- Sr2IrGe [R3m]: r²SCAN+rVV10 states at Fermi level with spin-orbit coupling 0.73 per eV per atom
- Tl3MnSb2Te6 [C2/m]: r²SCAN+rVV10 states at Fermi level with spin-orbit coupling 0.34 per eV per atom